Simulation summary

ordered Hg<sub>0.25</sub>Cd<sub>0.5</sub>Zn<sub>0.25</sub>Se (space group P-42m), temperature: 150
functional: Boltzmann equation in r2SCAN+rVV10
isotropic average of the lattice thermal conductivity tensor at 150 K (Boltzmann transport, r2SCAN meta-GGA): 3.06 W m⁻¹ K⁻¹
r2SCAN BTE phonon thermal conductivity κ<sub>ph</sub> in the direction of poorest heat conduction at 150 K: 2.99 W m⁻¹ K⁻¹
ratio of maximum to minimum directional lattice thermal conductivity at 150 K from the Boltzmann transport equation with the r2SCAN functional: 1.07
mean fractional phonon linewidth at T = 150 K from r²SCAN Boltzmann transport calculations: 1.62 %
off-diagonal fraction κ<sub>OD</sub>/κ<sub>L</sub> at 150 K (BTE, r2SCAN): 2.38 %